First-principles data

formula & space group & functional & cell volume [Å³] & number of atoms in the cell \\
\hline
TiTe$_3$ & P6$_3$/mcm, No. 193 & rev-vdW-DF2 & 226.8 & 8 \\